{"formula": "monoclinic AlNaSi3O8", "sg": "No. 4", "case": "element: Na", "xc": "a learned potential, harmonic, on a structure that the potential relaxed and DFT didn't", "lowest zone-center optical phonon frequency (MLIP, imaginary shown as negative) [1/cm]": 40, "highest Γ-point phonon frequency without LO-TO splitting (machine-learning potential) [1/cm]": 1191, "lowest vibrational wavenumber among modes that double the unit cell (machine-learned force field, negative when imaginary) [1/cm]": 36, "most negative phonon frequency (MLIP, 0 if no imaginary modes) [1/cm]": 0, "maximum phonon frequency (machine-learning potential) [1/cm]": 1237, "MLIP-predicted mean phonon wavenumber [1/cm]": 523}
{"formula": "Cu3Au-type Ir3Hf", "case": "(001)-plane biaxial strain: +2.4%", "xc": "DFT-r2SCAN", "ρ_0λ within the basal plane [10⁻¹⁶ Ω m²]": 8.863, "out-of-plane (c-axis) ρλ product [10⁻¹⁶ Ω m²]": 7.599, "elastic strain energy [meV atom⁻¹]": 23.69, "mean in-plane stress σ_∥ (positive = tensile) [GPa]": 9.948}
{"formula": "tetragonal CdAgLaCa", "sg": "No. 99", "xc": "DFT-r2SCAN", "mass density [g/cc]": 5.98, "decomposition energy ΔE_d (compound minus competing phases) [meV atom⁻¹]": 38, "cohesive energy per atom [eV per atom]": 2.81, "Fermi-level density of states [per eV per atom]": 0.72}
{"formula": "CaCl2-type PtO2", "case": "temperature: 600, doping: 21", "xc": "r²SCAN with spin-orbit coupling", "n-type PF_max (600 K, τ = 10 fs) [μW/(cm K²)]": 78.1, "peak thermoelectric power factor (PF) for electrons along the most favorable axis at 600 K with a constant relaxation time of 10 fs [μW/(cm K²)]": 82.0, "conductivity mass for p-type doping of 10²¹ cm⁻³ at 600 K [m_e]": 2.20, "maximum p-type power factor at 600 K (τ = 10 fs) [μW/(cm K²)]": 65.8, "maximum p-type power factor along the best axis at 600 K (τ = 10 fs) [μW/(cm K²)]": 93.5}
{"formula": "monoclinic CsSb3F10", "sg": "No. 12", "xc": "evGW0", "computed band gap [eV]": 4.04}
{"formula": "trigonal Al2InP2As", "sg": "No. 156", "xc": "HSE06@PBE", "computed minimum direct band gap [eV]": 1.883}
{"formula": "rhombohedral MoVO3", "sg": "No. 148", "xc": "r²SCAN+U", "mean atomic volume [Å³ per atom]": 11.0}
{"formula": "Ho2S3", "sg": "P6322", "xc": "DFT-HSE06", "remark": "4f levels left out", "computed band gap [eV]": 2.02, "experimental value": "Ho2S3 (monoclinic, P21/m): band gap 2.58 eV"}